Computed values

SnP in P4/mmm was studied in DFT (r2SCAN), where its distance between nearest phosphorus atoms equals 2.17 angstrom and its closest Sn–P contact distance equals 2.81 angstrom.